Ge$_2$Se$_5$Sr$_2$ (P2$_1$/c), As incorporated on the Se sublattice (As$_{Se}$), 4e site, x = 0.1, y = 0.09, z = 0.94, in the growth limit that most favours the defect; r2SCAN+rVV10 with HSE06 band edges (remark: further charges may be stable); E$_{form}$ at the VBM (q = +1): 0.04 eV; E$_{form}$ at the VBM (q = -1): 2.00 eV